| Formula | Symmetry | Case | Theory | Calculated Kane energy E<sub>P</sub> of the lowest direct interband transition [eV] |
|---|---|---|---|---|
| Ga<sub>32</sub>As<sub>8</sub>P<sub>23</sub>N | P-42m | gap: HSE06, wavelength: 589, thickness: 500 | r²SCAN | 2.77 |